Calculated properties

Within HSE, CH3CeO7S (P41) is found to have a maximum magnitude of the atomic-sphere moment μ(Ce) of 0.95 μB.
V2Te2O7F2 (P-1, triclinic) (at 300 K) was studied in r2SCAN+U+rVV10, where its third-order force as a percentage of the second-order force for classical thermal displacements equals 15.
Within LDA, Na2CdGeSe4 (I-4, tetragonal) is found to have a CBM effective mass of 0.21 m0.
K6CoSe4 (P63mc) was studied in HSE, where its calculated energy band gap equals 2.6 eV.
Sr2Pd6ZnSi (C2/m, monoclinic) was studied in r²SCAN, where its 4d-projected local density of states at the Fermi level per eV per strontium atom equals 0.19, its 4d-projected local density of states at the Fermi level per eV per palladium atom equals 0.16, its 3d-projected local density of states at the Fermi level per eV per zinc atom equals 0.007 and its 3p-projected local density of states at the Fermi level per eV per silicon atom equals 0.63.
SrBiO(AsO4) (P-1, triclinic) (at 300 K) was studied in r²SCAN, where its third-order force as a percentage of the second-order force for classical thermal displacements equals 16, its four-phonon percentage of the total scattering rate of heat-carrying phonons equals 8 and its percentage contribution of tunneling to thermal conductivity equals 8.
K2SiO2(NH2)2 (P21/c, monoclinic) was studied in r²SCAN, where its C44 equals 23.0 GPa, its C55 equals 19.2 GPa, its C66 equals 20.7 GPa, its C15 equals -0.7 GPa, its C25 equals 0.6 GPa and its C35 equals -1.7 GPa.
Within GGA-PBEsol, In5PAs2Sb2 (R3m) (remark: metallic, and in good metals electrons carry most of the heat; the lattice part leaves out scattering by electrons, so may be too high) is found to have a lowest optical-branch frequency at the BZ center (negative for an imaginary mode) of 25.72 1/cm, an average κL at 300 K of 8.431 W m⁻¹ K⁻¹, a lattice thermal conductivity perpendicular to the c axis at 300 K of 9.191 W m⁻¹ K⁻¹ and a Tr(κL)/3 at 300 K with zero isotopic mass variance of 8.456 W m⁻¹ K⁻¹.